Calculated properties

compound, symmetry, system, functional, remark, result
BiKTe2, "R-3m, #166", -, r²SCAN+rVV10, -, bulk modulus 30 GPa
Ni14FeAs, "P4/mmm, #123", -, DFT-r2SCAN, -, resistivity times mean free path along worst axis 10.6 ×10⁻¹⁶ Ω m²; spin polarisation of current 53 %
In3Au2La3, "P-62m, #189", -, DFT-r2SCAN, -, shear modulus 22.2 GPa; Young's modulus 59.7 GPa; Poisson ratio 0.35; density 8.64 g/cm³; hydrostatic bulk modulus 64.2 GPa; universal anisotropy index 1.1
CeBa3S7, "Imm2, #44", -, r²SCAN+rVV10 shifted to the HSE06 gap, -, refractive index at 589 nm (along a) 2.82; refractive index at 589 nm (along b) 2.87; refractive index at 589 nm (along c) 2.86
Ga5In2P7, "R3m, #160", -, DFT-r2SCAN, without LO-TO splitting, highest zone-center phonon 388 cm⁻¹
CoZnGa, Pmmm, -, DFT-r2SCAN, -, field gradient Vzz (Co) 3.98 ×10²¹ V/m²; field gradient's asymmetry (Co) 0.17; quadrupole coupling size (Co) 40.4 MHz; highest NQR line (Co) 8.64 MHz; field gradient Vzz (Zn) 10.8 ×10²¹ V/m²; field gradient's asymmetry (Zn) 0.59
Hg5S3Te2, "R3m, #160", -, DFT-PBEsol, -, volume 28.8 Å³ per atom
PaO(CO3)(OH), "P21, #4", -, DFT-HSE06, -, calculated least direct gap 3.93 eV
PuTbNa2Te4, "P2/m, #10", -, r²SCAN+rVV10, 4f levels left out, energy above hull 0.0 meV/atom; density 6.26 g/cm³; net moment without 4f moments 0.00 μB per formula unit
Be2SeS, "I-42d, #122", -, DFT-r2SCAN, -, volume 15.8 Å³ per atom
"interface between largely disordered Al3Pt and a-HfO2, with 4.5 O/nm² at the interface", -, -, DFT-r2SCAN, a learned potential made the glass, work function of the parted electrode 4.442 eV
SrCs2Br4, "Cmce, #64", -, DFT-r2SCAN, -, volume 45.5 Å³ per atom
beta-MgPd3, Pm-3m, (110) surface, DFT-r2SCAN, -, work function 4.47 eV
CaRh2Ge2, I4/mmm, -, DFT-r2SCAN, -, states at the Fermi level 0.27 per eV per atom
Al2PbO4, "Ama2, #40", "(010) facet, terminated by half a layer of O over Pb, from the bulk band edges", DFT-HSE06, -, surface electron affinity 2.06 eV
Pd(001) deposited on W5Si3(101), -, -, r²SCAN+rVV10, -, spacing 1.78 Å
Ca5Sb3, "P63/mcm, #193", -, r²SCAN+rVV10, -, states at the Fermi level per eV per atom of its element (Ca 3d) 0.092; states at the Fermi level per eV per atom of its element (Sb 5s) 0.004; states at the Fermi level per eV per atom of its element (Sb 5p) 0.017
TlNi3Y2Ge4, "P-4m2, #115", -, r²SCAN+rVV10, -, volume 17.2 Å³ per atom
Fm-3m ScSb(100) on F-43m BeSe(100), -, -, r²SCAN+rVV10, this method failed a lab check: work of separation, work of separation 0.572 J/m²
SnTe(100)/6H SiC(10-10) stack, -, -, r²SCAN+rVV10 with HSE06 band edges, -, valence offset (film less substrate) 2.08 eV; conduction offset (film less substrate) -0.578 eV
Bi2CdCaBa, "Cmc21, #36", -, r²SCAN+rVV10 shifted to the HSE06 gap, -, calculated onset above band gap 0.20 eV; onset of direct absorption at 10 per μm 1.72 eV; direct absorption at 589 nm 25 per μm; efficiency of an ideal solar cell 0.5 μm thick by direct absorption 14.0 %
CuAgS, "Cmcm, #63", S(i) center, r²SCAN with HSE06 band edges, further charges may be stable, transition level above valence band (0/-2) 0.77 eV; transition level below conduction band (0/-2) 0.26 eV
UHf4N6, Cmcm, (001) surface, DFT-r2SCAN, -, surface energy 1.73 J/m²
SnAu2K2S4, "P-1, #2", valence-band holes, HSE06 + SOC, -, Seebeck coefficient at 900 K (doping 1e+18 per cm³) 665 μV/K; Seebeck coefficient at 900 K (doping 1e+19 per cm³) 467 μV/K; Seebeck coefficient at 900 K (doping 1e+20 per cm³) 272 μV/K; Seebeck coefficient at 900 K (doping 1e+21 per cm³) 94 μV/K
BeCo3Si4, "I-4m2, #119", -, DFT-PBEsol, -, formation energy -0.55 eV per atom
SrMgVP2O8, "P-1, #2", (001) facet, r²SCAN+U, -, surface energy 0.81 J/m²
GaLaSe2, "P21, #4", "under biaxial strain of +3% in the (001) plane, other dimensions fixed", DFT-r2SCAN, -, lowest optical phonon at the zone centre (negative if imaginary) 59.16 cm⁻¹
Cd3MgTe4, "I-42m, #121", Co(Mg) center, r²SCAN+rVV10 with HSE06 band edges, -, transition level above valence band (0/-1) 1.67 eV; transition level below conduction band (0/-1) 0.34 eV
Pt2Ag5Au4, P2/m, -, DFT-r2SCAN, -, colour CIELAB (L*) 83; colour CIELAB (a*) -1; colour CIELAB (b*) 5; colour CIELAB (C*) 5
GaCuNiSr, "R3m, #160", -, DFT-PBEsol, -, elastic Debye temperature 279.4 K
Cd3Te2Se, "Cc, #9", valence-band holes, r²SCAN + SOC, "The undoped crystal's own electrons and holes change the coefficient by 10 μV/K or more up to 10¹⁸ per cm³ at 900 K, and the second set's often at heavier doping and lower temperature too. Those values hang on the gap, and on giving electrons and holes the same relaxation time. r2SCAN usually makes a gap too narrow. HSE06 gives these bands a gap of 1.23 eV", highest power factor over relaxation time (300 K) 6.0 ×10¹⁰ W/(m K² s); highest power factor over relaxation time (600 K) 18 ×10¹⁰ W/(m K² s); highest power factor over relaxation time (900 K) 30 ×10¹⁰ W/(m K² s)
BiAgTe2, "R-3m, #166", valence-band holes, HSE06 + SOC, -, Seebeck coefficient at 900 K (doping 1e+18 per cm³) 25 μV/K; Seebeck coefficient at 900 K (doping 1e+19 per cm³) 44 μV/K; Seebeck coefficient at 900 K (doping 1e+20 per cm³) 174 μV/K; Seebeck coefficient at 900 K (doping 1e+21 per cm³) 131 μV/K